Calculated properties

HgNi<sub>2</sub>S<sub>3</sub> (space group #164) by r²SCAN -> partial DOS of Hg 5d states at E<sub>F</sub> per eV and Hg atom 0.010, partial DOS of Ni 3d states at E<sub>F</sub> per eV and Ni atom 0.19, partial DOS of S 3p states at E<sub>F</sub> per eV and S atom 0.13
Cu2ZnMnS4 (space group I-42m) by r²SCAN -> partial DOS of Cu 3d states at E<sub>F</sub> per eV and Cu atom 0.44, partial DOS of Zn 3d states at E<sub>F</sub> per eV and Zn atom 0.013, partial DOS of Mn 3d states at E<sub>F</sub> per eV and Mn atom 0.30, partial DOS of S 3p states at E<sub>F</sub> per eV and S atom 0.35